Calculated properties

When LaCu9Si4 in I4/mcm, tetragonal is calculated with r²SCAN, the imaginary part of the interband dielectric function at 0.5 eV is 50, the imaginary part of the interband dielectric function at 0.75 eV is 48, the imaginary part of the interband dielectric function at 1 eV is 36, the imaginary part of the interband dielectric function at 1.25 eV is 30, the imaginary part of the interband dielectric function at 1.5 eV is 28 and the imaginary part of the interband dielectric function at 2 eV is 29.
We ran r2SCAN+rVV10 on P3121 Se(10-10) on P-4m2 InGaSb2(100) [zincblende (110)] and found that its work of separation per unit area is 0.326 J/m^2, its shortest interfacial contact distance is 2.69 Å and its interface dipole Δ is 0.195 eV.